Calculated properties

Formula & Space group & Theory & Result \\
\hline
monoclinic Na2Li2RhO4 & No. 12 & hybrid DFT (HSE06) & calculated least direct gap 1.73 eV \\
La3AgN & Pnma & r²SCAN+rVV10 & states at the Fermi level per eV per atom of its element (La 5d) 0.79; states at the Fermi level per eV per atom of its element (La 4f) 0.054; states at the Fermi level per eV per atom of its element (Ag 4d) 0.074; states at the Fermi level per eV per atom of its element (N 2p) 0.047 \\